Computed values

[r²SCAN] Ni₁₄CuSi (Amm2): nickel 3d occupation number per atom = 8.8, occupied Ni 3d band centre relative to EF = -2.28 eV, copper 3d occupation number per atom = 9.7, occupied Cu 3d band centre relative to EF = -3.41 eV, silicon 3p occupation number per atom = 3.2, occupied Si 3p band centre relative to EF = -5.17 eV
[r²SCAN] La₂PdGa₇ (P4mm): formation energy = -0.70 eV atom⁻¹
[r2SCAN+rVV10] Ba2Ca3Bi4 (P21/c): principal component of the electric field gradient at the barium site = 3.01 ×10²¹ V/m², EFG asymmetry parameter η at the Ba site = 0.69, Ba quadrupolar coupling constant CQ (absolute value) = 17.2 MHz, maximum barium nuclear quadrupole resonance (NQR) frequency = 9.26 MHz
[r2SCAN+U] KCr(CO3)2 (R-3): volume per atom = 12.0 Å³ per atom
[r2SCAN with spin–orbit coupling] BaAgAuSiTe₄ (C2), hole transport (remark: The undoped crystal's own electrons and holes change the coefficient by 10 μV/K or more up to 10¹⁸ per cm³ at 300 K, up to 10¹⁹ at 600 K and up to 10¹⁹ at 900 K, and the second set's often at heavier doping and lower temperature too. Those values hang on the gap, and on giving electrons and holes the same relaxation time. r2SCAN usually makes a gap too narrow. HSE06 gives these bands a gap of 0.44 eV): S at carrier concentration 1e+18 cm⁻³ and T = 600 K = 62 uV/K, S at carrier concentration 1e+19 cm⁻³ and T = 600 K = 248 uV/K, S at carrier concentration 1e+20 cm⁻³ and T = 600 K = 134 uV/K
[r2SCAN+rVV10] SrZn₂Bi₂ (P3̄m1): zinc 3d occupation number per atom = 10, occupied Zn 3d band centre relative to EF = -7.63 eV, bismuth 6s occupation number per atom = 1.8, occupied Bi 6s band centre relative to EF = -11.24 eV, bismuth 6p occupation number per atom = 4.7, occupied Bi 6p band centre relative to EF = -2.54 eV
[r²SCAN] Y3AlN (Pm-3m): principal component of the electric field gradient at the yttrium site = -16.0 ×10²¹ V/m², EFG asymmetry parameter η at the Y site = 0.00, principal component of the electric field gradient at the aluminum site = 0.00 ×10²¹ V/m², principal component of the electric field gradient at the nitrogen site = 0.00 ×10²¹ V/m²
[r²SCAN] Nb₂MoRu (P4/mmm): Mo quadrupolar coupling constant CQ (absolute value) = 3.34 MHz, maximum molybdenum nuclear quadrupole resonance (NQR) frequency = 1.00 MHz, principal component of the electric field gradient at the ruthenium site = 7.37 ×10²¹ V/m², EFG asymmetry parameter η at the Ru site = 0.00, Ru quadrupolar coupling constant CQ (absolute value) = 82.0 MHz, maximum ruthenium nuclear quadrupole resonance (NQR) frequency = 24.6 MHz
[HSE06 with spin–orbit coupling] Y₂Mo₄O₁₅ (P2₁/c), CB electrons: peak relaxation-time-normalized power factor at 300 K = 3.2 ×10¹⁰ W/(m K² s)
[r²SCAN] BiHfZrO₆ (Cmm2): b-axis hole mass mh,b = 0.40 mₑ, hole effective mass along c = 1.6 mₑ, hole mass along the a-axis = 39 mₑ
[r2SCAN+U] Rb₂NpO₂Cl₄ (C2/m): O quadrupolar coupling constant CQ (absolute value) = 1.34 MHz, maximum oxygen nuclear quadrupole resonance (NQR) frequency = 0.401 MHz, principal component of the electric field gradient at the chlorine site = -6.40 ×10²¹ V/m², EFG asymmetry parameter η at the Cl site = 0.83, Cl quadrupolar coupling constant CQ (absolute value) = 12.6 MHz, maximum chlorine nuclear quadrupole resonance (NQR) frequency = 7.01 MHz
[r2SCAN+rVV10] LiScP2S6 (P-31c), (0001) surface: surface energy = 0.13 J/m^2
[Tersoff (force field)] Si₃Ge₅ (R3m), under biaxial strain of +1.5% in the (0001) plane: total energy per atom referenced to zero strain = 5.794 meV/atom, average in-plane normal stress (+ tensile, − compressive) = 2.802 GPa
[r2SCAN+U] ZnNi₄O₅ (C2/m), calculated at 600 K: Λ_median of heat-carrying phonons = 39 nm, median heat-carrier speed = 3.6 km/s, median phonon lifetime (heat-carrying modes) = 9.9 ps
[r2SCAN+rVV10] CsRb4I5 (R-3m): convex hull distance ΔE_hull = 9 meV/atom, cohesive energy = 2.86 eV atom⁻¹, density ρ = 3.67 g/cm3, formation energy E_f calculated with spin–orbit coupling (SOC) = -1.706 eV atom⁻¹
[r²SCAN] Cu₁.₂₅Au₀.₇₅O (Pn3̄m), randomly substituted solid solution: volume per atom = 14.5 Å³ per atom
[r²SCAN] K₂Li₂NpO₄ (C2/m): formation energy = -2.39 eV atom⁻¹
[r2SCAN+rVV10] Y₂ScZrSb₄ (P2/m): occupied Sb 5s band centre relative to EF = -9.75 eV, antimony 5p occupation number per atom = 3.9, occupied Sb 5p band centre relative to EF = -2.95 eV
[GGA-PBEsol] In3Al3PAs5 (P3m1): elastic constant C13 = 34.22 GPa, elastic constant C33 = 132.8 GPa, elastic constant C44 = 26.26 GPa, ν_VRH = 0.288, theoretical Vickers hardness (Hv, empirical model) = 4.865 GPa, longitudinal sound velocity vl (polycrystalline) = 4.846 km/s
[r²SCAN] Li₃Pd₄Sb (I4/mmm), (100) facet: surface energy = 0.99 J/m^2
[r²SCAN] SrPdIn4 (Cmcm): median phonon energy weighted by contribution to the resistivity at 77 K = 8.3 meV
[HSE] infinite-layer barium cuprate: minimum electron effective mass m*e,min over all directions = 0.34 mₑ, largest principal electron effective mass = 0.41 mₑ, density of states effective mass for electrons = 0.39 mₑ, Nc at 300 K = 6e+18 per cm³, effective mass of a hole (m*h) = 0.69 mₑ, smallest eigenvalue of the hole effective mass tensor = 0.46 mₑ
[r²SCAN] Ba₂Pd₄ZnAs₃ (P4̄m2): wavelength of the dip in R(λ) = 410 nm, reflectivity at the dip = 29 %
[r2SCAN with HSE06 band edges] epsilon-Ag2V4O11 (C2/m), N on O's site, site 4i at 0.32 0 0.36, in equilibrium with the phases into which the crystal would decompose (remark: further charges may be stable): energy of formation for net charge +3 with the electron chemical potential at the VBM = 1.03 eV, energy of formation for net charge +2 with the electron chemical potential at the VBM = 1.95 eV, energy of formation for net charge +1 with the electron chemical potential at the VBM = 3.04 eV, energy of formation for net charge 0 with the electron chemical potential at the VBM = 4.15 eV, energy of formation for net charge -1 with the electron chemical potential at the VBM = 5.20 eV
[TASK] Mg₂YSbO₆ (R3), strained +2.4% in shear between [0001] and [11̄00] (remark: doubtful): orientationally averaged effective hole mass (harmonic average) = 4.803 mₑ
[SevenNet-0 (machine-learned potential)] Mg₂TaN₃ (C2/m): incompressibility = 179 GPa
[PET-MAD-S 1.6 (machine-learned potential)] SbGa₄NAs₄ (R3m): formation energy = -0.18 eV atom⁻¹
[HSE] xenotime YPO4 (I41/amd), interstitial H: trap level Et − Ev (+/-) = 4.86 eV, trap depth Ec − Et (+/-) = 2.97 eV
[r²SCAN] La4RhGa12 (Im-3m): unscreened free-carrier plasma energy ħω_p = 3.79 eV, lowest plasmon frequency = 13.64 eV, negative of the ratio of the real to the imaginary part of the permittivity at 633 nm = 0.17, opaque-surface solar absorptance α_sol = 35 %, luminous transmittance of a 10 nm thick film = 15 %, mean imaginary dielectric constant ε₂ due to interband transitions at wavelengths of 800 to 2500 nm = 48
[r²SCAN] YIn2CrS6 (R3): ⟨q_Bader⟩(Y) = 2.05 e, ⟨q_Bader⟩(In) = 1.43 e, ⟨q_Bader⟩(Cr) = 1.46 e, ⟨q_Bader⟩(S) = -1.06 e
[r2SCAN+rVV10] TiWSe4 (P2/m): N(E) within ~0.2 eV of EF = 0.527 states/eV per atom, Hill shear modulus = 29.29 GPa, Hill-averaged Young's modulus = 71.53 GPa, ν_VRH = 0.221
[r²SCAN] ScAsSe (Pnma): ratio of bulk to shear moduli (K/G) = 1.65, longitudinal sound velocity = 5.24 km/s, transverse sound velocity = 3.03 km/s, average sound velocity = 3.37 km/s, Debye temperature θD = 371 K, minimum lattice thermal conductivity = 0.86 W m-1 K-1